DFT results

r2SCAN predicts that Ni2Zn3Si (Fd-3m) has a volume of the conventional unit cell (96 atoms) of 1188 Å³ and a volume per atom of 12.38 Å³.
r2SCAN+rVV10 gives RaBa2Br6 (Immm) a volume of the conventional unit cell (Z = 2) of 691.2 Å³.
r2SCAN predicts that HfZrTa2N4 (R3m) has a volume of the conventional unit cell (hexagonal axes) of 268.8 Å³ and a number of formula units Z of 3.
HSEsol gives Li3ThSnAs3 (R-3m) a volume of the conventional unit cell (hexagonal axes) of 1027 Å³, a number of atoms in the cell of 48 and a volume per atom of 21.40 Å³.
r2SCAN predicts that Rb3LiGe9 (P4) has a volume of the conventional unit cell (Z = 1) of 454.0 Å³.
r2SCAN predicts that IrTe5 (C2/m) has a volume of the conventional unit cell (Z = 2) of 346.2 Å³.
r2SCAN+U gives K2CeYO4 (P2/m) a volume of the conventional unit cell of 136.1 Å³, a number of atoms in the cell of 8 and a volume per atom of 17.01 Å³.
MACE-MPA-0 (machine-learned potential) gives Cs4BeAs2 (R-3m) a volume of the conventional unit cell (hexagonal axes) of 910.8 Å³ and a number of atoms in the cell of 21.
r2SCAN predicts that LaGaGe2O7 (P21/c) has a volume of the conventional unit cell of 562.8 Å³, a number of atoms in the cell of 44 and a volume per atom of 12.79 Å³.
HSE06 gives ZnBeS2 (I-42d) a volume of the conventional unit cell of 270.1 Å³, a number of formula units Z of 4 and a volume per atom of 16.88 Å³.
r2SCAN predicts that Zn2GaSbO6 (R3) has a volume of the conventional unit cell (hexagonal axes) of 312.9 Å³ and a number of atoms in the cell of 30.
r2SCAN gives ordered Ga0.5Al0.5P (P3m1) a volume of the conventional unit cell of 82.34 Å³ and a number of atoms in the cell of 4.
r2SCAN+U gives Ni3MnO4 (C2/m) a volume of the conventional unit cell of 152.8 Å³ and a number of formula units Z of 2.
r2SCAN gives ordered Hf0.25Ti2.75N4 (Pm) a volume of the conventional unit cell (28 atoms) of 283.6 Å³.
PET-OMat-S (machine-learned potential) predicts that AgCuO (Cmcm) has a volume of the conventional unit cell (Z = 4) of 169.7 Å³ and a volume per atom of 14.14 Å³.
SevenNet-0 (machine-learned potential) predicts that AlGaZnO4 (R3m) has a volume of the conventional unit cell (hexagonal axes) of 222.5 Å³ and a number of atoms in the cell of 21.
PBEsol gives Pd5InSb (P4/mmm) a volume of the conventional unit cell of 118.4 Å³ and a number of atoms in the cell of 7.
BEEF-vdW gives YScZr6Cu4 (I4mm) a volume of the conventional unit cell (Z = 2) of 485.5 Å³ and a volume per atom of 20.23 Å³.
PBE gives orthorhombic ZnAs a volume of the conventional unit cell of 320.9 Å³ and a number of atoms in the cell of 16.
rVV10 predicts that InBr2Cl (P1) has a volume of the conventional unit cell of 239.7 Å³ and a number of atoms in the cell of 8.
PBEsol gives Pt (Fm-3m) a volume of the conventional unit cell (4 atoms) of 60.16 Å³.
HSE06 gives ordered CdSe0.5S0.5 (P-4m2) a volume of the conventional unit cell (4 atoms) of 108.8 Å³.
r2SCAN+rVV10 predicts that KLa3Se4 (R-3m) has a volume of the conventional unit cell (hexagonal axes) of 716.6 Å³ and a number of atoms in the cell of 24.
LDA predicts that HfNbC2 (P4/mmm) has a volume of the conventional unit cell (4 atoms) of 45.54 Å³.
SevenNet-l3i5 (machine-learned potential) gives SiRu2O6 (P-31m) a volume of the conventional unit cell (Z = 1) of 84.87 Å³ and a volume per atom of 9.430 Å³.
GFN1-xTB (tight binding) gives NbS (I41md) (remark: doubtful: it relaxed to a cell whose proportions differ from the given one's by over 8%) a volume of the conventional unit cell of 132.2 Å³, a number of formula units Z of 4 and a volume per atom of 16.53 Å³.
PBE predicts that ordered InAs0.25P0.25Sb0.5 (Pm) has a volume of the conventional unit cell (8 atoms) of 256.3 Å³.
PET-OMAD-S (machine-learned potential) gives LaGaSe3 (Imma) a volume of the conventional unit cell (20 atoms) of 496.5 Å³.
r2SCAN predicts that BaMg3TiN4 (Cm) has a volume of the conventional unit cell of 250.7 Å³, a number of atoms in the cell of 18 and a volume per atom of 13.93 Å³.
r2SCAN predicts that Sc4TcPt11 (I4/mmm) has a volume of the conventional unit cell of 505.0 Å³, a number of atoms in the cell of 32 and a volume per atom of 15.78 Å³.
PBEsol+U+D3(BJ)-ATM gives LuScCu2O2S2 (P4mm) a volume of the conventional unit cell of 107.2 Å³ and a number of atoms in the cell of 8.
MS-PBEl gives MgNi2In (P63/mmc) a volume of the conventional unit cell of 120.7 Å³ and a number of atoms in the cell of 8.